DFT results

W6CoNi3Al6 [P-6] was studied in PBEsol, where its volume of the unit cell equals 228.3 Å³, its number of atoms in the cell equals 16 and its volume per atom equals 14.27 Å³.
Bi2O8Se2 [C2/c, #15] was studied in HSE06+D3, where its unit cell volume (Z = 8) equals 1412 Å³ and its volume per atom equals 14.71 Å³.
Within r2SCAN, Zn2CaBa2 [I4/mmm, #139] is found to have a unit-cell volume (10 atoms) of 351.4 Å³.
Within PBEsol, K2BC3N3 [Fdd2, #43] is found to have a unit-cell volume of 1269 Å³ and a number of formula units Z of 8.
Within PBEsol, NaAlSi [P-6m2] is found to have a volume of the unit cell of 70.26 Å³, a number of atoms in the cell of 3 and a volume per atom of 23.42 Å³.
L11 CuPt [R-3m, #166] was studied in r2SCAN, where its cell volume V (hexagonal axes) equals 81.66 Å³ and its number of formula units Z equals 3.
Al3NPAs [P3m1, #156] was studied in PBEsol, where its unit-cell volume equals 105.3 Å³, its number of formula units Z equals 1 and its volume per atom equals 17.55 Å³.
MoBeTe [Cmcm, #63] was studied in r2SCAN, where its unit cell volume equals 212.9 Å³ and its number of atoms in the cell equals 12.